First-principles data

| crystal | space group | functional | remark | magnetic moment [μB/atom] |
|---|---|---|---|---|
| L12 Co3Ti | Pm-3m | DFT-PBEsol | doubtful | 0.69 |
| rhombohedral B2CrO6Y | R-3 | r²SCAN+U | - | 0.30 |